| Formula | Space group | Theory | Result |
|---|---|---|---|
| triclinic Ti₅Ta₂Nb₂ | No. 2 | r²SCAN | energy above the hull (EAH) 61 meV atom⁻¹; atomization energy per atom 5.74 eV/atom; total density of states (TDOS) at E_F 1.27 per eV per atom; Sommerfeld parameter γ from the bare DOS at E_F 26.82 mJ/(mol K²); ρ 8.25 g/cc; E_form (SOC) 0.055 eV/atom |
| monoclinic Y₂Co₂B₂C | No. 12 | r²SCAN | energy above the hull (EAH) 76 meV atom⁻¹; atomization energy per atom 5.83 eV/atom; total density of states (TDOS) at E_F 0.40 per eV per atom; Sommerfeld parameter γ from the bare DOS at E_F 6.58 mJ/(mol K²); ρ 5.97 g/cc |
| monoclinic RaTeSe₂ | No. 6 | r2SCAN+rVV10 | energy above the hull (EAH) 1 meV atom⁻¹; atomization energy per atom 3.59 eV/atom; total density of states (TDOS) at E_F 0.05 per eV per atom; Sommerfeld parameter γ from the bare DOS at E_F 0.52 mJ/(mol K²); ρ 6.45 g/cc; E_form (SOC) -1.192 eV/atom |
| tetragonal CaY₂SnN | No. 123 | r²SCAN | energy above the hull (EAH) 52 meV atom⁻¹; atomization energy per atom 4.87 eV/atom; total density of states (TDOS) at E_F 0.39 per eV per atom; Sommerfeld parameter γ from the bare DOS at E_F 4.60 mJ/(mol K²); ρ 5.24 g/cc; E_form (SOC) -1.193 eV/atom |
| Nb2NiCu | P4/mmm | r²SCAN | energy above the hull (EAH) 108 meV atom⁻¹; atomization energy per atom 5.37 eV/atom; total density of states (TDOS) at E_F 0.76 per eV per atom; Sommerfeld parameter γ from the bare DOS at E_F 7.20 mJ/(mol K²); ρ 8.89 g/cc |
| tetragonal CsIr₂As₂ | No. 139 | r²SCAN | energy above the hull (EAH) 0.0 meV atom⁻¹; atomization energy per atom 4.70 eV/atom; total density of states (TDOS) at E_F 0.25 per eV per atom; Sommerfeld parameter γ from the bare DOS at E_F 2.90 mJ/(mol K²); ρ 9.20 g/cc; E_form (SOC) -0.542 eV/atom |
| tetragonal BaZn₂GaGe | No. 107 | r²SCAN | energy above the hull (EAH) 11 meV atom⁻¹; atomization energy per atom 2.77 eV/atom; total density of states (TDOS) at E_F 0.33 per eV per atom; Sommerfeld parameter γ from the bare DOS at E_F 3.85 mJ/(mol K²); ρ 6.29 g/cc |
| orthorhombic PdPtSi | No. 62 | r²SCAN | energy above the hull (EAH) 0.0 meV atom⁻¹; atomization energy per atom 5.56 eV/atom; total density of states (TDOS) at E_F 0.18 per eV per atom; Sommerfeld parameter γ from the bare DOS at E_F 1.26 mJ/(mol K²); ρ 12.58 g/cc; E_form (SOC) -0.728 eV/atom |